{"formula": "Ag₂CdO₄", "sg": "No. 88", "xc": "DFT (r2SCAN)", "softest optical mode frequency at q = 0 (negative if unstable) [cm-1]": 93.71}
{"formula": "La₂Ru₂Si₂C", "sg": "No. 12", "xc": "DFT (r2SCAN)", "real relative permittivity (n² − k²) at 633 nm": 5.8, "optical dielectric constant (imaginary part, 633 nm)": 15}
{"formula": "C₂H₈CaN₈O₆", "sg": "No. 15", "xc": "r2SCAN+rVV10", "me* [m₀]": 20.00}
{"formula": "Ba₂Rh₅Ge₄", "sg": "No. 69", "xc": "DFT (r2SCAN)", "real relative permittivity (n² − k²) at 633 nm": 0.76, "optical dielectric constant (imaginary part, 633 nm)": 13}
{"formula": "YIrH₅", "sg": "No. 71", "xc": "DFT (r2SCAN)", "unscreened intraband plasma energy [eV]": 4.00, "lowest unscreened intraband plasma energy over electric-field directions [eV]": 0.77, "lowest-energy plasmon [eV]": 2.64, "threshold photon energy ħω_ib for interband absorption [eV]": 1.53, "optical transparency window width ΔE above the plasmon [eV]": 0.00, "opaque-surface solar absorptance α_sol [%]": 61}
{"formula": "Yb₂O₂(SO₄)", "sg": "No. 15", "xc": "DFT (r2SCAN)", "b-axis hole effective mass [m₀]": 2.2, "hole effective mass along the c axis [m₀]": 2.2}
{"formula": "YCuOTe", "sg": "P4/nmm", "xc": "DFT (r2SCAN)", "stiffness coefficient c11 [GPa]": 170, "stiffness coefficient c12 [GPa]": 44.4, "stiffness coefficient c13 [GPa]": 52.5, "stiffness coefficient c33 [GPa]": 109, "stiffness coefficient c44 [GPa]": 17.5, "stiffness coefficient c66 [GPa]": 40.4}
{"formula": "K3AsSe4", "sg": "Pnma", "xc": "r2SCAN+rVV10", "modulus of rigidity (G) [GPa]": 10.0, "Young's modulus of elasticity [GPa]": 25.2, "ν": 0.26, "density [g/cm³]": 3.39, "inverse volume compressibility [GPa]": 17.7, "AU": 0.40}
{"formula": "A15 Ti3Ir", "sg": "Pm-3n", "case": "+1.5% uniaxial strain along [110]", "xc": "DFT-PBEsol", "remark": "doubtful: the cells may differ in a second way, such as a distortion that only some of them made, so their differences needn't come from the stated change", "density of electronic states g(E) within roughly 0.2 eV on either side of the Fermi level [states/eV per atom]": 1.262}
{"formula": "LiYbCu2P2", "sg": "P-3m1", "case": "(0001) surface, ending in half a plane of Li over Cu", "xc": "DFT (r2SCAN)", "site-projected magnetic moment of the outermost Yb atoms [Bohr magnetons]": 0.42}
{"formula": "Y₃Os₂O₁₀", "sg": "No. 2", "xc": "DFT (r2SCAN)", "Os local moment [Bohr magnetons]": 0.21}
{"formula": "Na3Ca2BiO6", "sg": "Fddd", "xc": "DFT (r2SCAN)", "energy offset between the first and second valence bands [eV]": 0.00}